Within rVV10, C₃H₆CrN₂O₆ in P2₁/m (-0.75% biaxial strain parallel to (001)) is found to have an elastic strain energy of 0.126 meV per atom and an average in-plane stress (σxx + σyy)/2 (tensile > 0) of -0.250 GPa. Cu₃SbSe₄ in I-42m was studied in r²SCAN, where its dimensionless electron–phonon coupling (EPC) strength λ equals 0.21, its Σλ_ν/λ for the three lowest phonon branches (ν = 1–3) equals 18 %, its SC transition temperature (Tc) equals 0.00 K, its anisotropic superconducting transition temperature equals 0.00 K, its γ (with electron-phonon mass enhancement) equals 5.4 mJ/(K² mol of formula units) and its total density of states at EF (spin up + spin down) equals 0.24 per eV per atom.